First-principles data

formula, symmetry, system, functional, WGP extinction ratio at 193 nm [dB], wire-grid transmittance T at λ = 193 nm [%]
Nd3AsSe2, Immm, "gap: HSE06, wavelength: 193, period: 40, width: 12, height: 150", "Meep, on r2SCAN+rVV10", 39.8, 55
CaDyTiNbO4N2, P21, "gap: HSE06, wavelength: 193, period: 100, width: 30, height: 150", "Meep, on r2SCAN with the gap of HSE06", 44.7, 28
Mg2CrNb2O8, P21/c, -, "Meep, on r2SCAN+U with the gap of HSE06", 37.0, 23
α-ferric oxide, R-3c, -, "Meep, on r2SCAN with the gap of HSE06", 23.0, 27